Within r2SCAN+rVV10, pyrite-type platinum dibismuthide in Pa-3, #205 is found to have a plasma energy of 3.35 eV, an rms Fermi velocity ⟨v_F²⟩^(1/2) of 6.38 ×10⁵ m/s and a ρ_0λ product of 29.9 ×10⁻¹⁶ Ω m².

Within r2SCAN meta-GGA, RuRh in P-3m1 is found to have a plasma energy of 7.41 eV, an rms Fermi velocity ⟨v_F²⟩^(1/2) of 5.23 ×10⁵ m/s, a ρ_0λ product of 5.20 ×10⁻¹⁶ Ω m², a min. plasma freq. of 6.01 eV, a largest principal value of ω_p of 8.02 eV and a product of resistivity and electron mean free path along the most favourable axis of 4.47 ×10⁻¹⁶ Ω m².

Y8GaGe3Se4 in R-3m, #166 was studied in r2SCAN+rVV10, where its plasma energy equals 2.02 eV, its rms Fermi velocity ⟨v_F²⟩^(1/2) equals 2.81 ×10⁵ m/s, its ρ_0λ product equals 37.6 ×10⁻¹⁶ Ω m², its min. plasma freq. equals 1.48 eV, its largest principal value of ω_p equals 2.25 eV and its product of resistivity and electron mean free path along the most favourable axis equals 30.2 ×10⁻¹⁶ Ω m².

Within r2SCAN meta-GGA, intermetallic Co2NiRh in I-4m2, #119 is found to have a plasma energy of 5.99 eV, an rms Fermi velocity ⟨v_F²⟩^(1/2) of 4.80 ×10⁵ m/s, a ρ_0λ product of 7.93 ×10⁻¹⁶ Ω m², a min. plasma freq. of 5.93 eV, a largest principal value of ω_p of 6.12 eV and a product of resistivity and electron mean free path along the most favourable axis of 7.66 ×10⁻¹⁶ Ω m².

Gd2Re2Si2B in C2/m was studied in r2SCAN meta-GGA, where its plasma energy equals 3.15 eV, its rms Fermi velocity ⟨v_F²⟩^(1/2) equals 3.67 ×10⁵ m/s, its ρ_0λ product equals 19.8 ×10⁻¹⁶ Ω m², its min. plasma freq. equals 2.56 eV, its largest principal value of ω_p equals 3.88 eV and its product of resistivity and electron mean free path along the most favourable axis equals 13.1 ×10⁻¹⁶ Ω m².

Within r2SCAN meta-GGA, LaC2 in C2/c is found to have a plasma energy of 4.49 eV, an rms Fermi velocity ⟨v_F²⟩^(1/2) of 6.86 ×10⁵ m/s, a ρ_0λ product of 17.8 ×10⁻¹⁶ Ω m², a min. plasma freq. of 3.46 eV, a largest principal value of ω_p of 5.12 eV and a product of resistivity and electron mean free path along the most favourable axis of 14.2 ×10⁻¹⁶ Ω m².

Within r2SCAN meta-GGA, Y3Zn3Si (yttrium zinc silicide) in Imm2, #44 is found to have a plasma energy of 3.48 eV, an rms Fermi velocity ⟨v_F²⟩^(1/2) of 3.80 ×10⁵ m/s, a ρ_0λ product of 16.3 ×10⁻¹⁶ Ω m², a min. plasma freq. of 2.10 eV, a largest principal value of ω_p of 4.06 eV and a product of resistivity and electron mean free path along the most favourable axis of 11.6 ×10⁻¹⁶ Ω m².

Within r2SCAN meta-GGA, La2PdAuZn4 in Amm2 is found to have a plasma energy of 3.73 eV, an rms Fermi velocity ⟨v_F²⟩^(1/2) of 4.62 ×10⁵ m/s, a ρ_0λ product of 17.4 ×10⁻¹⁶ Ω m², a min. plasma freq. of 3.11 eV, a largest principal value of ω_p of 4.23 eV and a product of resistivity and electron mean free path along the most favourable axis of 14.5 ×10⁻¹⁶ Ω m².

Within r2SCAN+rVV10, AuNb2Se4 (gold niobium selenide) in P3m1, #156 is found to have a plasma energy of 2.43 eV, an rms Fermi velocity ⟨v_F²⟩^(1/2) of 3.10 ×10⁵ m/s, a ρ_0λ product of 26.3 ×10⁻¹⁶ Ω m², a min. plasma freq. of 1.70 eV, a largest principal value of ω_p of 2.73 eV and a product of resistivity and electron mean free path along the most favourable axis of 21.0 ×10⁻¹⁶ Ω m².

intermetallic BaYPd2Ga2 in P-3m1, #164 was studied in r2SCAN meta-GGA, where its plasma energy equals 4.25 eV, its rms Fermi velocity ⟨v_F²⟩^(1/2) equals 4.97 ×10⁵ m/s, its ρ_0λ product equals 15.0 ×10⁻¹⁶ Ω m², its min. plasma freq. equals 2.28 eV, its largest principal value of ω_p equals 4.95 eV and its product of resistivity and electron mean free path along the most favourable axis equals 11.7 ×10⁻¹⁶ Ω m².

intermetallic DyZn5Al3 in I4/mmm, #139 was studied in r2SCAN meta-GGA, where its plasma energy equals 3.39 eV, its rms Fermi velocity ⟨v_F²⟩^(1/2) equals 5.68 ×10⁵ m/s, its ρ_0λ product equals 27.1 ×10⁻¹⁶ Ω m², its min. plasma freq. equals 3.14 eV, its largest principal value of ω_p equals 3.84 eV and its product of resistivity and electron mean free path along the most favourable axis equals 22.8 ×10⁻¹⁶ Ω m².

Within r2SCAN+rVV10, TlI2Br6 in C2/c, #15 is found to have a plasma energy of 1.05 eV, an rms Fermi velocity ⟨v_F²⟩^(1/2) of 2.21 ×10⁵ m/s, a ρ_0λ product of 105 ×10⁻¹⁶ Ω m², a min. plasma freq. of 0.18 eV, a largest principal value of ω_p of 1.77 eV and a product of resistivity and electron mean free path along the most favourable axis of 37.5 ×10⁻¹⁶ Ω m².

Within r2SCAN+rVV10, La6P3TeSe2 in C2/m, #12 is found to have a plasma energy of 3.50 eV, an rms Fermi velocity ⟨v_F²⟩^(1/2) of 5.75 ×10⁵ m/s, a ρ_0λ product of 24.1 ×10⁻¹⁶ Ω m², a min. plasma freq. of 3.14 eV, a largest principal value of ω_p of 3.71 eV and a product of resistivity and electron mean free path along the most favourable axis of 22.1 ×10⁻¹⁶ Ω m².

Within r2SCAN meta-GGA, TbMgCo4 in F-43m is found to have a plasma energy of 4.02 eV, an rms Fermi velocity ⟨v_F²⟩^(1/2) of 2.84 ×10⁵ m/s, a ρ_0λ product of 10.5 ×10⁻¹⁶ Ω m² and a spin polarisation of the current of 31 %.

Y2FeIn in P4/mmm was studied in r2SCAN meta-GGA, where its plasma energy equals 3.81 eV, its rms Fermi velocity ⟨v_F²⟩^(1/2) equals 4.30 ×10⁵ m/s, its ρ_0λ product equals 17.9 ×10⁻¹⁶ Ω m², its min. plasma freq. equals 2.99 eV, its largest principal value of ω_p equals 4.16 eV and its product of resistivity and electron mean free path along the most favourable axis equals 14.8 ×10⁻¹⁶ Ω m².

Within r2SCAN meta-GGA, HfZrPd2Cu2Al2 in P-4m2, #115 is found to have a plasma energy of 3.97 eV, an rms Fermi velocity ⟨v_F²⟩^(1/2) of 5.16 ×10⁵ m/s, a ρ_0λ product of 16.8 ×10⁻¹⁶ Ω m², a min. plasma freq. of 3.97 eV, a largest principal value of ω_p of 3.98 eV and a product of resistivity and electron mean free path along the most favourable axis of 16.7 ×10⁻¹⁶ Ω m².

AuGaSb (gold gallium antimonide) in P-1, #2 was studied in r2SCAN meta-GGA, where its plasma energy equals 5.67 eV, its rms Fermi velocity ⟨v_F²⟩^(1/2) equals 9.55 ×10⁵ m/s, its ρ_0λ product equals 15.4 ×10⁻¹⁶ Ω m², its min. plasma freq. equals 3.82 eV, its largest principal value of ω_p equals 6.62 eV and its product of resistivity and electron mean free path along the most favourable axis equals 11.7 ×10⁻¹⁶ Ω m².

Within r2SCAN meta-GGA, AgMnOTe in P4/nmm, #129 is found to have a plasma energy of 3.61 eV, an rms Fermi velocity ⟨v_F²⟩^(1/2) of 6.70 ×10⁵ m/s, a ρ_0λ product of 27.4 ×10⁻¹⁶ Ω m², a min. plasma freq. of 0.11 eV, a largest principal value of ω_p of 4.42 eV and a product of resistivity and electron mean free path along the most favourable axis of 18.3 ×10⁻¹⁶ Ω m².

SrBi(BO3)2 in C2/c, #15 was studied in r2SCAN meta-GGA, where its plasma energy equals 2.08 eV, its rms Fermi velocity ⟨v_F²⟩^(1/2) equals 2.71 ×10⁵ m/s, its ρ_0λ product equals 32.9 ×10⁻¹⁶ Ω m², its min. plasma freq. equals 0.29 eV, its largest principal value of ω_p equals 2.70 eV and its product of resistivity and electron mean free path along the most favourable axis equals 20.3 ×10⁻¹⁶ Ω m².

Within r2SCAN+U, BaAc2Mn2O7 in I4/mmm is found to have a plasma energy of 2.17 eV, an rms Fermi velocity ⟨v_F²⟩^(1/2) of 5.48 ×10⁵ m/s, a ρ_0λ product of 60.5 ×10⁻¹⁶ Ω m², a min. plasma freq. of 0.22 eV, a largest principal value of ω_p of 2.65 eV and a product of resistivity and electron mean free path along the most favourable axis of 40.6 ×10⁻¹⁶ Ω m².

Within r2SCAN meta-GGA, Hf4AgN2 in Cmcm is found to have a plasma energy of 3.26 eV, an rms Fermi velocity ⟨v_F²⟩^(1/2) of 4.51 ×10⁵ m/s, a ρ_0λ product of 21.7 ×10⁻¹⁶ Ω m², a min. plasma freq. of 2.62 eV, a largest principal value of ω_p of 3.88 eV and a product of resistivity and electron mean free path along the most favourable axis of 15.4 ×10⁻¹⁶ Ω m².

Within r2SCAN meta-GGA, intermetallic Zr6Co23 in Fm-3m, #225 is found to have a plasma energy of 2.12 eV, an rms Fermi velocity ⟨v_F²⟩^(1/2) of 1.83 ×10⁵ m/s, a ρ_0λ product of 23.6 ×10⁻¹⁶ Ω m² and a spin polarisation of the current of 56 %.

PdVO4 in I41md was studied in r2SCAN meta-GGA, where its plasma energy equals 0.26 eV, its rms Fermi velocity ⟨v_F²⟩^(1/2) equals 1.23 ×10⁵ m/s, its ρ_0λ product equals 970 ×10⁻¹⁶ Ω m², its min. plasma freq. equals 0.25 eV, its largest principal value of ω_p equals 0.28 eV and its product of resistivity and electron mean free path along the most favourable axis equals 812 ×10⁻¹⁶ Ω m².

Y3Sc7 in C2/m was studied in r2SCAN meta-GGA, where its plasma energy equals 1.94 eV, its rms Fermi velocity ⟨v_F²⟩^(1/2) equals 1.83 ×10⁵ m/s, its ρ_0λ product equals 28.2 ×10⁻¹⁶ Ω m², its min. plasma freq. equals 1.42 eV, its largest principal value of ω_p equals 2.16 eV and its product of resistivity and electron mean free path along the most favourable axis equals 21.9 ×10⁻¹⁶ Ω m².